Computed values

compound, space group, case, experiment, functional, remark, calculated band gap E_g [eV]
AgY2NaSe4, P2/m, -, -, HSE06, -, 2.54
C16H10ZnN4O2, P-1, -, -, rVV10, -, 2.37
mitscherlichite (K2CuCl4·2H2O), -, -, -, HSE06, -, 3.36
TaRuGe, Pnma, -, -, HISS, -, 0.00
Sc3BiS2, Immm, -, -, r2SCAN, -, 0.00
LuLiCl4, I4_1/a, "+2.4% (100) biaxial strain, out-of-plane dimension fixed", -, HSE06, -, 6.19
Ti3Cu4Si2, P-62m, -, -, vdW-DF3-opt1, -, 0.00
NbWTe4, Amm2, -, -, r2SCAN, -, 0.00
NaLa2PaS6, R3, -, -, r2SCAN+rVV10, -, 2.38
Hf4SrS8, R-3m, -, -, HSE06, -, 0.00
SnMg4GeO8, F-43m, -, -, HSE06, -, 4.45
V4Ga2O9, P-3c1, -, -, HSE06, -, 2.35
Al3NiFe2, Pmmm, -, -, r2SCAN, -, 0.00
WVAs2, Pmc2_1, -, -, HSE06, -, 0.00
AlGaNiRu, Pmmm, -, -, WC, -, 0.00
Co3Re, P6_3/mmc, in the ReIr3 lattice, -, MS1, -, 0.00
C12H8CoN8, P-1, -, -, HSE06, -, 2.82
Ti2N, P-3m1, -, -, HSE06, -, 0.00
SnPbSe3, Amm2, -, -, HSE06, "doubtful: the cells may differ in a second way, such as a distortion that only some of them made, so their differences needn't come from the stated change", 0.00
alpha-NdB3O6, -, -, -, HSE06, -, 5.68
CuK2Sb, Cmcm, -, -, HSE06, -, 1.76
MnCuCs2Cl6, P4/nmm, -, -, HSE06, -, 1.65
GaCo4Nb, F-43m, -, -, PBEsol+DMFT, -, 0.00
Ti2GeO3, Pmc2_1, -, -, r2SCAN+U, -, 0.45
Zr2S, P6_3/mmc, -, -, AM05, -, 0.00
BiSbO4, P21/c, -, -, HSE06, -, 3.07
UIn2Br4F2, C2/m, -, -, HSE06, -, 3.25
Ga2SrGe2As2, R-3m, -, -, HSE06, -, 0.35
HfZrRuRh, F-43m, -, -, r2SCAN, -, 0.00
Ag3B, P6_322, in the Pd3B lattice, -, OFR2, -, 0.00
PaLa3Rb3Se8, R-3m, -, -, HSE06, -, 2.07
alpha-Sn, Fd-3m, +1.5% shear strain between [001] and [110], "unstrained Sn (α, Fd-3m): band gap = 0.0 eV (300 K)", WC, -, 0.00